DFT results

Li(H2SeO3)(HSeO3) in #7 | revPBE (remark: it relaxed far from the starting structure) | unit-cell edge length a 6.056 angstrom | length of lattice vector b 10.851 angstrom | lattice constant c 8.649 angstrom | interaxial angle β 126.83 deg
Sr3MgH8 in P63mc | r²SCAN shifted to the HSE06 gap | threshold energy for direct absorption of 1 per micrometer 4.43 eV | calculated absorption threshold measured from the band-gap energy 0.43 eV | threshold energy for direct absorption of 10 per micrometer 4.61 eV | optical absorption coefficient for vertical transitions at a wavelength of 589 nm 0.00 per μm | ideal solar conversion efficiency of a 0.5 micron thick PV cell without phonon-assisted absorption 0.0 %
Rb2CsNbSe4 in #121 | SevenNet-0 (machine-learned potential) (remark: doubtful: it relaxed to a cell whose proportions differ from the given one's by over 8%) | Hill-averaged shear modulus GH 1.28 GPa | Young's modulus (Voigt–Reuss–Hill average) 3.71 GPa | C11 14.53 GPa | C12 13.19 GPa | C13 9.32 GPa | C33 12.85 GPa
Sr3Ga2Ge2 in #71 | r2SCAN | bare Drude plasma energy 2.44 eV | smallest principal value of unscreened ħω_p 0.98 eV | lowest plasmon energy 0.69 eV | interband absorption edge 0.62 eV | width of the transparency window above the plasmon 0.00 eV | αs (opaque sample) 58 %
YMn4P2 in P42/mnm | r2SCAN | electric field gradient Vzz at Y -1.03 ×10²¹ V/m² | Y quadrupolar asymmetry parameter ηQ 0.25 | electric field gradient Vzz at Mn -3.67 ×10²¹ V/m² | Mn quadrupolar asymmetry parameter ηQ 0.34 | magnitude of the Mn quadrupole coupling constant 29.3 MHz | highest NQR transition frequency for Mn 8.58 MHz
HfTa2B6 in #191 | r2SCAN | bulk modulus K 295 GPa
MoIr2Pt in #40 | r2SCAN | imaginary part of the dielectric constant due to interband transitions at 0.5 eV 130 | imaginary part of the dielectric constant due to interband transitions at 0.75 eV 72 | imaginary part of the dielectric constant due to interband transitions at 1 eV 52 | imaginary part of the dielectric constant due to interband transitions at 1.25 eV 42 | imaginary part of the dielectric constant due to interband transitions at 1.5 eV 39 | imaginary part of the dielectric constant due to interband transitions at 2 eV 41
Tl3AcSc2Se6 in #12 | r²SCAN+rVV10 | distance to the convex hull 41 meV/atom | energy of cohesion 4.45 eV atom⁻¹ | density ρ 6.86 g/cm^3 | E_form (SOC) -1.449 eV atom⁻¹
LaInZnSn in #47 | LDA (remark: doubtful) | mean carrier speed at the Fermi energy 6.050 10⁵ m/s
Mo15Se19 in #167, neutral selenium monovacancy, Wyckoff position 12c at (0, 0, 0.05), Se-rich limit | r2SCAN | formation energy without structural relaxation 2.77 eV | change in total magnetization 0.0 Bohr magnetons
InS in R3m | HSE06+SOC | ni(900 K) 8.5e+14 per cm³
In2Se3 in #164 | r²SCAN+SOC (remark: The undoped crystal's own electrons and holes change the coefficient by 10 μV/K or more up to 10¹⁸ per cm³ at 300 K, up to 10²⁰ at 600 K and up to 10²⁰ at 900 K, and the second set's often at heavier doping and lower temperature too. Those values, of which some even have their sign reversed, hang on the gap, and on giving electrons and holes the same relaxation time. r2SCAN usually makes a gap too narrow. HSE06 gives these bands a gap of 0.60 eV) | 300 K thermoelectric power (TEP) without doping -214 uV/K | 600 K thermoelectric power (TEP) without doping -116 uV/K | 900 K thermoelectric power (TEP) without doping -91 uV/K
SrMn4F12 in #229 | r²SCAN+U | bare Drude plasma energy 2.42 eV | lowest plasmon energy 2.07 eV | width of the transparency window above the plasmon 5.71 eV | −Re(ε)/Im(ε) at a wavelength of 633 nm 1.3 | αs (opaque sample) 56 % | T_vis of a 10 nm film 99 %
Nb2VMo3 in P4/mmm | r2SCAN | mean atomic volume 15.9 Å³ per atom
double perovskite Sr2ZnWO6 in #14 | GW (G0W0@r²SCAN) | calculated smallest direct band-gap energy Eg,dir 5.18 eV | Z_VBM 0.77 | Z_CBM 0.80 | calculated band gap with SOC 4.97 eV | calculated Eg^dir (with SOC) 5.00 eV
PtIn2 in #225, under uniaxial strain of +2.25% in the [110] direction | WC | N(E) within ~0.2 eV of EF 0.383 states/eV per atom | mean carrier speed at the Fermi energy 11.25 10⁵ m/s | strain energy Es 2.836 meV/atom | σ_uniaxial (tensile > 0) 1.831 GPa
MgMn3SeSTe2 in #8 | HSE06 | calculated energy gap 1.81 eV
Sr3P3N7 in #13 | HSE06 | calculated energy gap 4.54 eV
NbWMn4 in P63mc | r2SCAN | largest atomic magnetic moment 2.87 Bohr magnetons | Js 0.00 T | Fermi-level spin polarization magnitude 0.00 %
As4Se4Br3Cl in Cm | rVV10 | heat of formation -0.44 eV atom⁻¹
Mn3Sn2 in Pnma, (001) surface, ending in Sn over 2 Mn | r2SCAN | work function φ 4.25 eV
Nb3B2(111) surface in #127 | r2SCAN | work function φ 4.35 eV; vs lab value: Nb3B2 (P4/mbm): work function = 3.37 eV (298 K)
W0.25Mo0.75Se2 in #194, chemically disordered alloy | r²SCAN+rVV10 | heat of formation -0.72 eV atom⁻¹
amorphous As24Se68Te8 | r²SCAN with HSE06's shift (remark: a learned potential made the glass) | n at 1550 nm 2.974